{"compound": "ordered Si₀.₅Ge₀.₁₂₅Sn₀.₃₇₅", "space_group": "Pmm2", "system": "at 2 GPa", "method": "r2SCAN", "remark": "without LO-TO splitting", "ω_max(Γ) [cm⁻¹]": 448}
{"compound": "LaCuMg₂Se₄", "space_group": "Cmcm", "method": "r2SCAN", "mh* (∥ c) [m_e]": 0.99, "b-axis hole effective mass [m_e]": 1.2, "hole effective mass along a [m_e]": 1.4}
{"compound": "V3NiIr2", "space_group": "Cmmm", "method": "r2SCAN", "⟨V_Bader⟩(V) [Å3]": 9.5, "⟨V_Bader⟩(Ni) [Å3]": 12.3, "⟨V_Bader⟩(Ir) [Å3]": 18.7}
{"compound": "Cs3Li2GaMo4O16", "space_group": "I-42d", "method": "r2SCAN", "stiffness matrix element C11 [GPa]": 37.1, "stiffness matrix element C12 [GPa]": 15.0, "stiffness matrix element C13 [GPa]": 15.1, "stiffness matrix element C33 [GPa]": 44.8, "stiffness matrix element C44 [GPa]": 18.0, "stiffness matrix element C66 [GPa]": 15.7}